Within r2SCAN, RuSc2Si2 (P4/mbm) is found to have an absolute value of the nuclear quadrupole coupling constant of ruthenium of 90.3 MHz, a highest nuclear quadrupole resonance frequency of ruthenium of 27.1 MHz, a principal EFG component V_zz at the Si site of 2.13 ×10²¹ V/m² and a Si quadrupolar asymmetry parameter η_Q of 0.02. GeNb7 (Pm-3) was studied in HISS (remark: without LO-TO splitting), where its top zone-centre optical mode equals 292 cm^-1. MgN3Zr2 (Cmmm) was studied in r2SCAN, from the optical spectrum, where its ħω_p (Drude) equals 5.17 eV. Within r2SCAN+U, NiO4Tl2 (Ima2) is found to have an E_hull of 172 meV/atom, a density of 9.05 g/cc and a ΔH_f (incl. SOC) of -0.776 eV per atom. CaGe2LaPt5 (P4/mmm) was studied in r2SCAN, where its ε_2 at 0.5 eV excluding the intraband (Drude) term equals 64, its ε_2 at 0.75 eV excluding the intraband (Drude) term equals 36, its ε_2 at 1 eV excluding the intraband (Drude) term equals 26, its ε_2 at 1.25 eV excluding the intraband (Drude) term equals 33, its ε_2 at 1.5 eV excluding the intraband (Drude) term equals 42 and its ε_2 at 2 eV excluding the intraband (Drude) term equals 27. RaSn(BO3)2 (R-3) was studied in r2SCAN, where its E_hull equals 0.0 meV/atom, its cohesive energy of the solid equals 5.99 eV per atom, its density equals 5.74 g/cc and its ΔH_f (incl. SOC) equals -2.574 eV per atom. Within r2SCAN with HSE06 band edges, Cl substituting for O (Cl_O) in InNbO4 (C2/m) (4i Wyckoff site with reduced coordinates (0.13, 0, 0.99)) (remark: further charges may be stable) is found to have a (+/0) CTL above the VBM of 3.86 eV. Within r2SCAN, Ag5In2Sr (Immm) is found to have a first-neighbor distance r(Ag–In) of 2.76 Å and a first-neighbor distance r(Sr–Ag) of 3.48 Å. Positive charge carriers (holes) in Al2AsSb (P-4m2) was studied in HSE06+SOC, where its absolute Seebeck coefficient S(T = 900 K) at doping level N = 1e+18 cm⁻³ equals 613 μV K⁻¹, its absolute Seebeck coefficient S(T = 900 K) at doping level N = 1e+19 cm⁻³ equals 418 μV K⁻¹, its absolute Seebeck coefficient S(T = 900 K) at doping level N = 1e+20 cm⁻³ equals 239 μV K⁻¹ and its absolute Seebeck coefficient S(T = 900 K) at doping level N = 1e+21 cm⁻³ equals 109 μV K⁻¹. Within r2SCAN, AlPd2Ti3 (Cmmm) is found to have a total magnetic moment per atom of 0.00 μ_B/atom. Si10TaTi2V2 (I4/mmm) was studied in optPBE-vdW, where its theoretical band gap equals 0.00 eV. NiO2Sr (Cmcm) was studied in r2SCAN+U, where its heat of formation equals -2.01 eV per atom.